Calculated properties

Calculations on Y2CoPdAl4 (Amm2) with r2SCAN yield a free-carrier plasma frequency of 3.61 eV, an rms Fermi velocity ⟨v_F²⟩^(1/2) of 3.87 ×10⁵ m/s, an interconnect figure of merit ρλ of 15.8 ×10⁻¹⁶ Ω m², a minimum plasma frequency of 2.82 eV, a largest principal plasma frequency of 4.42 eV and a product of resistivity and electron mean free path along the most favourable axis of 11.2 ×10⁻¹⁶ Ω m².
With r2SCAN, we obtain for Ir2MgSc4 (R-3m, No. 166) a cell volume per atom of 19.7 A^3/atom.
With HSE06, we obtain for the N(O) defect in alpha-lead(II) oxide (remark: further charges may be stable) a ZPL of the conduction-band-to-defect transition (initial charge state 0) of 1.37 eV, a reorganisation energy λ for electron capture by a centre of charge 0 of 0.36 eV, a mean phonon energy Eph for capture of an electron by the 0 charge state of 37 meV, a lower bound on the HR factor for electron capture at charge 0 of 9.6, a classical barrier for nonradiative electron capture in the 0 charge state of 0.72 eV and a luminescence peak if a centre of charge 0 captures an electron radiatively of 1.01 eV.
Calculations on Cu5GdBa2S6 (C2/m, No. 12) with r2SCAN yield a Vzz at the Ba nucleus of -2.18 ×10²¹ V/m², a ηQ(Ba) of 0.61, an absolute value of eQV_zz/h at the barium nucleus of 12.5 MHz, a Ba NQR frequency ν_NQR (highest line) of 6.60 MHz, a Vzz at the Gd nucleus of -2.80 ×10²¹ V/m² and a ηQ(Gd) of 0.46.
Calculations on Ga2InMg5 (Imm2, No. 44) with r2SCAN yield a Re(ε) at 633 nm of -29 and an Im(ε) at 633 nm of 27.
Calculations on Zn2PdMgSr (Imm2, No. 44) with r2SCAN yield an imaginary part of the interband dielectric function at 3 eV of 5.0 and an imaginary part of the interband dielectric function at 5 eV of 2.8.
Calculations on Cr2Ta2C3 (C2/m) (+2% biaxial strain in the (010) plane) with PBEsol yield a softest optical mode frequency at q = 0 (negative if unstable) of 124.5 cm^-1.
Calculations on F-43m AlSb(110) on Fm-3m CsF(110), fit 4 with r²SCAN+rVV10 yield an ideal work of separation of 0.606 J/m^2, a shortest nearest-neighbor distance across the interface of 1.72 Å and an interfacial dipole of 2.17 eV.
With HSE06 + SOC, we obtain for the AlxGa1−xN (x = 0.375)/In0.1875Al0.375Ga0.4375N heterojunction, (0001) orientation, at the in-plane lattice constant of GaN a conduction band offset (second layer relative to the first layer) of -0.513 eV, a calculated bandgap of the first layer of 3.881 eV and a calculated bandgap of the second layer of 3.201 eV.
Calculations on Al4Rh5W (P4/mmm, No. 123) with PBEsol yield a softest optical mode frequency at q = 0 (negative if unstable) of 70.71 cm^-1.
Calculations on Sn3Ge3Se4Te2 (Cm) with PET-OMAD-S (machine-learned potential) yield an enthalpy of formation of -0.28 eV/atom.
With mBEEF, we obtain for Sn2CdPbTeSe3 (Pmmm, No. 47) (remark: doubtful) a density of electronic states g(E) within roughly 0.4 eV on either side of the Fermi level of 0.113 states/eV per atom.